{"formula": "Hf5MnRu4", "sg": "P4/mmm", "xc": "r2SCAN meta-GGA", "unit cell volume (10 atoms) [Å³]": 165.9}
{"formula": "In3AlSb3As", "sg": "Amm2", "xc": "PET-OMAD-S+D3(BJ) (machine-learned potential)", "cell volume V [Å³]": 487.2, "number of atoms in the cell": 16}
{"formula": "MoGa3", "sg": "Pm-3m", "xc": "HSE06 hybrid DFT", "unit-cell volume [Å³]": 61.91, "number of formula units Z": 1}
{"formula": "BaY2CuO5", "sg": "Pnma", "xc": "revPBE+D3", "volume of the conventional unit cell (36 atoms) [Å³]": 492.1}
{"formula": "CsKZnI4", "sg": "P21/m", "xc": "r²SCAN+rVV10", "unit cell volume (14 atoms) [Å³]": 591.5}
{"formula": "orthorhombic NbS", "sg": "Cmcm", "xc": "DFT (PBEsol)", "unit cell volume [Å³]": 121.0, "number of atoms in the cell": 8, "volume per atom [Å³]": 15.12}
{"formula": "orthorhombic KGeNbO5", "sg": "Pnma", "xc": "r²SCAN+rVV10", "unit cell volume [Å³]": 430.1, "number of formula units Z": 4, "volume per atom [Å³]": 13.44}
{"formula": "monoclinic ordered Mg0.5Zn0.5O", "sg": "C2/m", "xc": "DFT-LDA", "unit-cell volume [Å³]": 147.8, "number of atoms in the cell": 16, "volume per atom [Å³]": 9.238}